Crystal & Symmetry & System & Method & Remark & Result \\
\hline
Mg3HgSe4 & P-43m & interstitial H & DFT-HSE06 & - & transition level above valence band (+1/-1) 2.00 eV; transition level below conduction band (+1/-1) 0.33 eV \\
Nd(SO$_{4}$)(OH) & P2$_{1}$/c & O$_{i}$ defect & r2SCAN with HSE06 band edges & 4f levels left out & transition level above valence band (+2/+1) 1.06 eV; transition level below conduction band (+2/+1) 6.33 eV; transition level above valence band (+1/0) 2.13 eV; transition level below conduction band (+1/0) 5.26 eV; transition level above valence band (0/-1) 3.50 eV; transition level below conduction band (0/-1) 3.88 eV \\
BaP$_{8}$ & P$\bar{1}$ & Si$_{P}$ defect, on the 2i (0.1, 0.73, 0.96) site & DFT-HSE06 & further charges may be stable & transition level above valence band (+1/-1) 0.46 eV; transition level below conduction band (+1/-1) 0.99 eV \\
ordered MgTe$_{0.5}$Se$_{0.5}$ & Cm & Se$_{i}$ defect & DFT-HSE06 & further charges may be stable & transition level above valence band (0/-2) 2.31 eV; transition level below conduction band (0/-2) 0.70 eV \\
HfO2 & Pca21 & vacancy of Hf next to a vacancy of O & DFT-r2SCAN & the host may rearrange around v_Hf–v_O(+2); a lower state of v_Hf–v_O(+2) may be missing; the host may rearrange around v_Hf–v_O(+1) & transition level above valence band (+2/+1) 0.46 eV \\
Y3Au3Bi4 & I-43d & Y on Au's site & r2SCAN+rVV10 with HSE06 band edges & - & transition level above valence band (+2/+1) 0.35 eV; transition level below conduction band (+2/+1) 0.39 eV; transition level above valence band (+1/0) 0.56 eV; transition level below conduction band (+1/0) 0.19 eV \\
TiSi2O6 & C2/c & Ti vacancy & r2SCAN with HSE06 band edges & further charges may be stable & transition level above valence band (+1/-1) 1.33 eV; transition level below conduction band (+1/-1) 3.88 eV; transition level above valence band (-1/-2) 3.61 eV; transition level below conduction band (-1/-2) 1.61 eV \\
Zn$_{3}$Te$_{2}$Se & Cc & Nd$_{Zn}$ defect, 4a (0, 0.08, 0) & r2SCAN+rVV10 with HSE06 band edges & further charges may be stable; 4f levels left out & transition level above valence band (+1/-1) 2.18 eV; transition level below conduction band (+1/-1) 0.05 eV \\
trigonal Mg$_{3}$Bi$_{2}$ & - & Li$_{Mg}$ defect, 1a (0, 0, 0) & r2SCAN+rVV10 with HSE06 band edges & - & transition level above valence band (0/-1) 0.00 eV; transition level below conduction band (0/-1) 0.24 eV \\
Ca$_{2}$HfO$_{4}$ & Pbam & Nb$_{Hf}$ defect & DD-RSH-CAM & - & transition level above valence band (+1/0) 4.44 eV; transition level below conduction band (+1/0) 2.55 eV; transition level above valence band (0/-1) 5.69 eV; transition level below conduction band (0/-1) 1.31 eV \\
Na2UO2(P2O7) & Pna21 & O vacancy, site 4a at 0.22 0.53 0.25 & DD-RSH-CAM & further charges may be stable & transition level above valence band (+2/+1) 1.08 eV; transition level below conduction band (+2/+1) 6.40 eV; transition level above valence band (+1/0) 3.57 eV; transition level below conduction band (+1/0) 3.91 eV \\
WO$_{3}$ & P2$_{1}$/c & C$_{i}$ defect & DD-RSH-CAM & - & transition level above valence band (+4/+3) 2.86 eV; transition level below conduction band (+4/+3) 1.13 eV \\
ordered Mg$_{0.2}$Cd$_{0.8}$Te & I$\bar{4}$m2 & Cd$_{Te}$ defect, Wyckoff position 2c at (0, 0.5, 0.25) & DD-RSH-CAM & - & transition level above valence band (+2/+1) 1.37 eV; transition level below conduction band (+2/+1) 0.94 eV; transition level above valence band (+1/0) 1.38 eV; transition level below conduction band (+1/0) 0.93 eV; transition level above valence band (0/-1) 1.99 eV; transition level below conduction band (0/-1) 0.32 eV \\
NbRuSb half-Heusler & - & C$_{Sb}$ defect & r2SCAN with HSE06 band edges & - & transition level above valence band (+1/0) 0.41 eV; transition level below conduction band (+1/0) 0.61 eV; transition level above valence band (0/-1) 0.47 eV; transition level below conduction band (0/-1) 0.55 eV \\
Cs3Y(PO4)2 & P21 & O vacancy, site 2a at 0.43 0.32 0.99 & r2SCAN with HSE06 band edges & further charges may be stable & transition level above valence band (+2/0) 2.75 eV; transition level below conduction band (+2/0) 3.51 eV \\
Ag2GeTe2S & Cmc21 & N on Te's site & DD-RSH-CAM & - & transition level above valence band (0/-1) 0.05 eV; transition level below conduction band (0/-1) 0.74 eV \\